Computed values

With r²SCAN, we obtain for migration of the Cl interstitial in bulk 2H-tungsten disulphide in P6₃/mmc (-1 charge state) (remark: r2SCAN's barrier changed by -0.32 eV from the smaller supercell to the larger, so it may not be converged in the cell's size) an E_m in the (0 0 1) plane of 1.39 eV.
Calculations on migration of the Au interstitial in monoclinic hafnium dioxide in P2₁/c (+3 charge state) with r²SCAN yield a migration energy (E_m) for three-dimensional transport of 3.82 eV.
Calculations on migration of the vanadium interstitial in bixbyite indium sesquioxide (+3 charge state, unpaired electrons: 2) with RPA+ on r²SCAN's orbitals (remark: this method missed its lab check) yield a migration energy barrier for 3D percolation of 1.69 eV.
Calculations on B vacancy migration in AlB2-type tantalum diboride in P6/mmm (path: the easiest) with r²SCAN on a learned potential's paths yield a migration barrier of 1.43 eV.